Calculated properties

wurtzite ZnS in P63mc by hybrid DFT (HSE06) → unit cell volume (Z = 2) 79.91 Å³
HfTi₃N₂ (hafnium titanium nitride) in Imma, orthorhombic by DFT (r2SCAN) → unit cell volume (24 atoms) 314.2 Å³
Pt2Ge in Pnma by DFT (PBE) → unit cell volume 191.8 Å³, number of atoms in the cell 12
lanthanum aluminate in I4/mcm, tetragonal by AM05 → unit cell volume 217.4 Å³, number of atoms in the cell 20, volume per atom 10.87 Å³
YPd2Zn10 in Fmmm by DFT (r2SCAN) → unit cell volume 807.6 Å³, number of atoms in the cell 52
H₂CdO₂ in P-3m1, trigonal by r²SCAN+D3(BJ) → unit cell volume (5 atoms) 48.75 Å³
RhPt2Al2 in P4/mmm by DFT (r2SCAN) → unit cell volume (Z = 2) 140.6 Å³, volume per atom 14.06 Å³
Al2(AsO4)(PO4) in P3221 by DFT (r2SCAN) → unit cell volume 480.6 Å³, number of formula units Z 3
Ga₃Si₄S₃ in P-3m1, trigonal by r²SCAN+rVV10 → unit cell volume (20 atoms) 424.2 Å³
SmAlSF₄ in C2/m, monoclinic by r²SCAN+rVV10 → unit cell volume 428.4 Å³, number of atoms in the cell 28
LiAlC2O6 in R-3 by PET-OMat-S (machine-learned potential) → unit cell volume (hexagonal axes, 30 atoms) 270.4 Å³, volume per atom 9.014 Å³
Ir2S3 in Pbcn by BLYP → unit cell volume 340.2 Å³, number of formula units Z 4, volume per atom 17.01 Å³
NaAu3HfTe4 in P-43m by DFT (PBEsol) → unit cell volume (9 atoms) 272.3 Å³
MgIrAgAl in F-43m by MS2 → unit cell volume 241.2 Å³, number of formula units Z 4, volume per atom 15.08 Å³
Mg₃AuAg₂ intermetallic in P4/mmm, tetragonal by r²SCAN-L → unit cell volume (6 atoms) 107.8 Å³, volume per atom 17.97 Å³
Ca3Ag3As2P in P-62m by DFT (LDA) → unit cell volume (Z = 1) 175.8 Å³
HfMoO5 in Pm by PET-MAD-S 1.6+D3(BJ) (machine-learned potential) → unit cell volume 93.30 Å³, number of formula units Z 1, volume per atom 13.33 Å³
B2 LaMg in Pm-3m, cubic by PET-OMATPES (a learned potential that was trained on r²SCAN), at its own relaxed structure and not DFT's → unit cell volume (Z = 1) 62.84 Å³
YAuLi intermetallic in Cm, monoclinic by PET-MAD-S 1.6 (machine-learned potential) → unit cell volume 246.3 Å³, number of formula units Z 4, volume per atom 20.52 Å³
ZrRuIrSn intermetallic in I-4m2, tetragonal by DFT (r2SCAN) → unit cell volume 135.7 Å³, number of formula units Z 2
Hf₃Zr₂Se₁₀ (hafnium zirconium selenide) in C2/m, monoclinic by r²SCAN+D3(BJ) → unit cell volume (30 atoms) 760.6 Å³, volume per atom 25.35 Å³
Zn4S2SeTe in P3m1 by DFT (PBEsol) → unit cell volume (8 atoms) 176.9 Å³
NaZnSb in F-43m by BEEF-vdW → unit cell volume 317.8 Å³, number of formula units Z 4
W3TaSi8 in P2/m by DFT (r2SCAN) → unit cell volume 164.1 Å³, number of atoms in the cell 12